Ag4SBr2 [P21/m]; r²SCAN+rVV10; dNN(Ag–S): 2.42 Å; dNN(Ag–Br): 2.57 Å
V6WCr5 [Cmmm]; r²SCAN; dNN(V–Cr): 2.52 Å; dNN(V–W): 2.59 Å
orthorhombic CaSi₂B₂O₈ [Pnma, No. 62]; r²SCAN; dNN(B–O): 1.45 Å; dNN(Si–O): 1.62 Å; dNN(Ca–O): 2.39 Å
BiFe2CmO6 [Pmc21]; r²SCAN+U; dNN(Fe–O): 2.01 Å; dNN(Bi–O): 2.27 Å; closest curium–oxygen separation: 2.33 Å
cubic TaFeCoIn [F-43m, No. 216]; r²SCAN; dNN(Fe–In): 2.67 Å; dNN(Ta–Co): 2.67 Å; dNN(Ta–Fe): 2.67 Å
Bi2ScAlO6 [P21/c]; r²SCAN; dNN(Al–O): 1.93 Å; dNN(Sc–O): 2.10 Å; dNN(Bi–O): 2.31 Å
tetragonal Mg₁₄CoVO₁₆ [P4/mmm, No. 123]; r²SCAN+U; dNN(Mg–O): 2.07 Å; dNN(Co–O): 2.11 Å; dNN(V–O): 2.11 Å
orthorhombic MnNi₅Rh₂ [Pbam, No. 55]; r²SCAN; dNN(Ni–Rh): 2.52 Å; shortest Ni–Ni distance: 2.55 Å; dNN(Mn–Ni): 2.56 Å
orthorhombic Cs₂Li₄BiSb [Pmm2, No. 25]; r²SCAN+rVV10; shortest Li–Li distance: 2.77 Å; dNN(Li–Sb): 2.79 Å; dNN(Li–Bi): 2.85 Å; dNN(Cs–Li): 3.65 Å
Zr3RhC [Cmcm]; r²SCAN; dNN(Zr–C): 2.31 Å; dNN(Zr–Rh): 2.74 Å
triclinic C₁₂H₂₆Cl₂N₂O₄Pd [P-1, No. 2]; r²SCAN+rVV10; dNN(N–H): 1.02 Å; dNN(H–C): 1.09 Å; dNN(C–O): 1.42 Å; dNN(N–Pd): 2.07 Å; dNN(Pd–Cl): 2.33 Å
tetragonal LaNi₂SnGe [P4/nmm, No. 129]; r²SCAN; dNN(Ni–Ge): 2.39 Å; dNN(Ni–Sn): 2.61 Å; dNN(La–Ni): 3.15 Å
monoclinic VAtO₅ [Cc, No. 9]; r²SCAN+rVV10; dNN(V–O): 1.59 Å; dNN(At–O): 1.86 Å
cubic ScNi₄Au [F-43m, No. 216]; r²SCAN; shortest Ni–Ni distance: 2.38 Å; dNN(Ni–Au): 2.80 Å; dNN(Sc–Ni): 2.81 Å
tetragonal YSc₂Fe [P4/mmm, No. 123]; r²SCAN; dNN(Sc–Fe): 2.77 Å; shortest Y–Y distance: 3.28 Å
Ca3Au2Ge [Cmmm]; r²SCAN; dNN(Ca–Ge): 3.11 Å; dNN(Ca–Au): 3.12 Å
orthorhombic Zr₃Pt [Cmcm, No. 63]; r²SCAN; dNN(Zr–Pt): 2.74 Å
orthorhombic SrSi [Cmcm, No. 63]; r²SCAN; shortest Si–Si distance: 2.43 Å; dNN(Sr–Si): 3.27 Å
monoclinic Ge₃AsP₂ [C2/m, No. 12]; r²SCAN+rVV10; dNN(Ge–P): 2.34 Å; dNN(Ge–As): 2.44 Å
tetragonal Ga₆Sn [P4/nbm, No. 125]; r²SCAN; shortest Ga–Ga distance: 2.54 Å; dNN(Ga–Sn): 3.08 Å
ScRuPdZn [Pmmm]; r²SCAN; dNN(Pd–Zn): 2.68 Å; dNN(Sc–Ru): 2.68 Å
monoclinic KZnPuO₅ [C2/c, No. 15]; r²SCAN; dNN(Pu–O): 1.95 Å; dNN(Zn–O): 1.95 Å; dNN(K–O): 2.58 Å
tetragonal Sr₂InBi₅ [I4/mmm, No. 139]; r²SCAN+rVV10; shortest Bi–Bi distance: 3.51 Å; dNN(In–Bi): 3.51 Å; dNN(Sr–Bi): 3.51 Å
monoclinic TlPuTiCl₆ [C2/c, No. 15]; r²SCAN+U+rVV10; dNN(Ti–Cl): 2.54 Å; dNN(Pu–Cl): 2.72 Å; dNN(Tl–Cl): 3.14 Å
orthorhombic Ca₃Mg₄Ga₄ [Immm, No. 71]; r²SCAN; shortest Ga–Ga distance: 2.61 Å; dNN(Mg–Ga): 2.79 Å; dNN(Ca–Ga): 3.18 Å
tetragonal Mg₉In₂Ga [P4/mmm, No. 123]; r²SCAN; dNN(Mg–Ga): 3.05 Å; shortest Mg–Mg distance: 3.05 Å; dNN(Mg–In): 3.12 Å
cubic Rb₂TlInF₆ [Fm-3m, No. 225]; r²SCAN; dNN(In–F): 2.07 Å; dNN(Tl–F): 2.60 Å; dNN(Rb–F): 3.31 Å
trigonal Ba₇Cu₃H₁₇ [P31c, No. 159]; r²SCAN; dNN(Cu–H): 1.62 Å; shortest H–H distance: 2.33 Å; dNN(Ba–H): 2.49 Å
trigonal Ra₂CaTe₃ [P-3m1, No. 164]; r²SCAN+rVV10; dNN(Ca–Te): 3.28 Å; dNN(Ra–Te): 3.56 Å
LiTaH4 [P4/mmm]; r²SCAN; dNN(Ta–H): 1.93 Å; dNN(Li–H): 1.97 Å
monoclinic RbRhNpS₃ [P2₁/m, No. 11]; r²SCAN+rVV10; dNN(Rh–S): 2.33 Å; dNN(Np–S): 2.69 Å; dNN(Rb–S): 3.34 Å
trigonal La₂Ag₆In [P-3m1, No. 164]; r²SCAN; shortest Ag–Ag distance: 2.80 Å; dNN(Ag–In): 2.85 Å; dNN(La–Ag): 3.28 Å